{"compound": "B2 TiRe(210)", "method": "DFT-PBE", "work function [eV]": 4.07}
{"compound": "Sn6As2P3S", "space_group": "Cmmm", "system": "(110) surface", "method": "DFT-r2SCAN", "work function [eV]": 4.53}